Computed values

Within PET-OMat-S (machine-learned potential), Hf2Ni [I4/mcm] is found to have a cell volume of 214.2 Å³ and a number of atoms in the cell of 12.
SiGe3 [P-4m2] was studied in SevenNet-l3i5 (machine-learned potential), where its cell volume equals 91.27 Å³ and its number of formula units Z equals 1.
K<sub>2</sub>GaYO<sub>4</sub> [P2/m, monoclinic] was studied in GGA-PBEsol, where its cell volume equals 111.6 Å³, its number of formula units Z equals 1 and its volume per atom equals 13.95 Å³.
BeHg<sub>3</sub>S<sub>4</sub> [P-43m, cubic] was studied in r²SCAN, where its cell volume equals 180.8 Å³, its number of formula units Z equals 1 and its volume per atom equals 22.60 Å³.
Within WC, rock-salt BaO [Fm-3m] is found to have a cell volume of 167.4 Å³ and a number of formula units Z of 4.
PbCdSn<sub>2</sub>Te<sub>4</sub> [Pmmm, orthorhombic] was studied in PET-OMat-S (machine-learned potential), where its cell volume equals 259.7 Å³, its number of atoms in the cell equals 8 and its volume per atom equals 32.46 Å³.
Within r²SCAN+rVV10, HgTe [Pnma, orthorhombic] is found to have a cell volume of 259.1 Å³ and a number of formula units Z of 4.
double perovskite Cs2AgInBr6 [Fm-3m] was studied in SevenNet-0+D3(BJ) (machine-learned potential), where its cell volume (40 atoms) equals 1356 Å³ and its volume per atom equals 33.90 Å³.
Rb<sub>4</sub>AuI<sub>2</sub>Cl [P2/m, monoclinic] was studied in r²SCAN+rVV10, where its cell volume equals 342.8 Å³, its number of atoms in the cell equals 8 and its volume per atom equals 42.85 Å³.
SnBi<sub>3</sub> [R-3m, rhombohedral] was studied in r²SCAN+rVV10, where its cell volume (hexagonal axes) equals 802.1 Å³ and its number of formula units Z equals 6.
Within r²SCAN, SrNiF<sub>6</sub> [R-3m, rhombohedral] is found to have a cell volume (hexagonal axes) of 289.7 Å³ and a number of atoms in the cell of 24.
Within PET-MAD-S 1.6 (machine-learned potential), PtAg<sub>5</sub> [P4/mmm, tetragonal] is found to have a cell volume (6 atoms) of 102.1 Å³.